At the r2SCAN with HSE06 band edges level, Al on Mg's site in MgTi2O2(PO4)2 (P21/c) (remark: further charges may be stable) shows a free-to-bound emission linewidth at 300 K (hole capture in charge state 0) of 0.74 eV.